Simulation summary

CdAlSbSe (R3m) | PET-OMAD-S (machine-learned potential) | volume of the conventional unit cell (hexagonal axes, Z = 3) 341.9 Å³